{"compound": "VCu3", "space_group": "P63/mmc", "system": "on the lattice of VPd3", "method": "HSE", "magnetic moment per atom [μ_B/atom]": 0.76}
{"compound": "RhPd14Cu", "space_group": "Amm2", "method": "r²SCAN", "volume per atom [A^3/atom]": 14.8}
{"compound": "I4/mmm MoSi2(001) on P4/nmm BaHfN2(001)", "method": "r2SCAN+rVV10", "shortest nearest-neighbor distance across the interface [Å]": 3.25, "interfacial dipole shift [eV]": 2.45}
{"compound": "Lu2O3", "space_group": "R-3c", "system": "conduction electrons", "method": "r2SCAN with spin–orbit coupling", "(PF/τ)_max (300 K) [×10¹⁰ W/(m K² s)]": 2.6, "(PF/τ)_max (600 K) [×10¹⁰ W/(m K² s)]": 7.2, "(PF/τ)_max (900 K) [×10¹⁰ W/(m K² s)]": 13}
{"compound": "cubic Nb3Sn", "method": "the RPA on the bulk modulus (on r2SCAN's orbitals)", "bulk modulus in the random-phase approximation [GPa]": 171, "measured": "bulk modulus = 165 GPa (A15, 35 K, adiabatic)"}
{"compound": "Ba6Y3Cu9O20", "space_group": "P-1", "method": "r²SCAN", "formation enthalpy [eV atom⁻¹]": -2.08}
{"compound": "Si6N7", "space_group": "P6/m", "method": "r²SCAN", "volume per atom [A^3/atom]": 14.3}
{"compound": "BaCa2F6", "space_group": "C2/m", "method": "r²SCAN", "Fröhlich coupling constant α for electrons": 5.49, "electron polaron stabilization energy [meV]": 230, "polaron effective mass m*_p (electron) [m_0]": 3.2, "hole Fröhlich parameter α_h": 22.6, "mean LO phonon frequency ω_LO [meV]": 39}
{"compound": "Fe3Pt12Ga", "space_group": "P4/mmm", "method": "r²SCAN", "magnitude of the spin contribution to the iron magnetic moment in the presence of SOC [μB]": 3.60}
{"compound": "FeF3", "space_group": "I4_1/amd", "system": "Ru_Fe center, substitution level 1/8", "method": "GGA-PBEsol", "remark": "doubtful: the moment doesn't fit the electron count, so bands are partly filled on this k-mesh", "net μ_spin per cell [μB]": 3.261, "largest local magnetic moment (spin contribution) [μB]": 3.948}
{"compound": "Bi2Cu(SeO3)4", "space_group": "P2_1/c", "method": "r²SCAN", "modulus of rigidity (G) [GPa]": 17.4, "Young's modulus (Y) [GPa]": 44.9, "Poisson's ratio σ": 0.29, "theoretical density [g/cm^3]": 5.66, "modulus of hydrostatic compression [GPa]": 33.9, "Ranganathan–Ostoja-Starzewski anisotropy index": 1.7}
{"compound": "B8 BaO", "system": "V_O center", "method": "HSE", "remark": "further charges may be stable", "(+2/+1) CTL above the VBM [eV]": 2.15, "(+2/+1) CTL below the CBM [eV]": 1.66, "(+1/0) CTL above the VBM [eV]": 3.34, "(+1/0) CTL below the CBM [eV]": 0.47}
{"compound": "AgPb2Br5", "space_group": "C2/c", "system": "electrons", "method": "r2SCAN with spin–orbit coupling", "S (900 K, doping 1e+18 cm⁻³) [uV/K]": -729, "S (900 K, doping 1e+19 cm⁻³) [uV/K]": -531, "S (900 K, doping 1e+20 cm⁻³) [uV/K]": -332, "S (900 K, doping 1e+21 cm⁻³) [uV/K]": -131}
{"compound": "CaZn2As2", "space_group": "P-3m1", "method": "r²SCAN", "frequency ω of the strongest infrared-active mode [1/cm]": 196, "intensity of the strongest infrared line [km/mol]": 997, "sum of IR intensities [km/mol]": 1659, "maximum polar-mode LO frequency ω_LO [1/cm]": 249}
{"compound": "IrPt", "space_group": "I4_1/amd", "method": "rev-vdW-DF2", "calculated band gap [eV]": 0.00}
{"compound": "La2Pd3AgGe4", "space_group": "P-4m2", "method": "r²SCAN", "D(E_F) [per eV per atom]": 0.43}
{"compound": "Sc2PdAg", "space_group": "P4/mmm", "method": "r²SCAN", "first-neighbor distance r(Sc–Pd) [Å]": 2.86, "first-neighbor distance r(Sc–Ag) [Å]": 2.95}
{"compound": "MgZnO2", "space_group": "R-3m", "method": "LDA+U", "remark": "doubtful: it includes the strain energy of another functional's geometry", "structural energy difference relative to the Cm form [meV/atom]": -31.66}
{"compound": "YNi2", "space_group": "P6/mmm", "method": "r²SCAN", "average interband ε₂ between 800 and 2500 nm": 31}
{"compound": "ScZrN2", "space_group": "R-3m", "method": "r²SCAN", "signed spin polarisation of the current (majority +, minority −) [%]": 0.00, "ω_p,min over all directions [eV]": 6.30, "free-carrier plasma frequency along the direction where it is highest [eV]": 6.54, "resistivity–MFP product [10⁻¹⁶ Ω m²]": 10.6, "ρ_0λ along the optimal transport axis [10⁻¹⁶ Ω m²]": 10.6, "resistivity scaling figure of merit ρ_0 × λ (worst axis) [10⁻¹⁶ Ω m²]": 10.7}
{"compound": "BBr3", "space_group": "P6_3/m", "system": "at 1 gigapascals", "method": "HSE06+D3", "calculated lowest direct band-gap energy E_dir [eV]": 5.248}
{"compound": "amorphous Si91Ba9 oxide", "method": "r2SCAN+rVV10", "remark": "a learned potential made the glass", "mass per unit volume [g/cm^3]": 2.62}
{"compound": "Mg2ScNbN4", "space_group": "P2/m", "system": "p-type carriers", "method": "HSE06 with spin–orbit coupling", "S (300 K, doping 1e+18 cm⁻³) [uV/K]": 480, "S (300 K, doping 1e+19 cm⁻³) [uV/K]": 290, "S (300 K, doping 1e+20 cm⁻³) [uV/K]": 147, "S (300 K, doping 1e+21 cm⁻³) [uV/K]": 72}
{"compound": "W2Mo", "space_group": "Fd-3m", "method": "r²SCAN", "theoretical density [g/cm^3]": 15.42, "signed distance to the hull of all other phases (positive above) [meV/atom]": 473, "energy of cohesion [eV atom⁻¹]": 6.72, "N(E_F) [per eV per atom]": 1.39}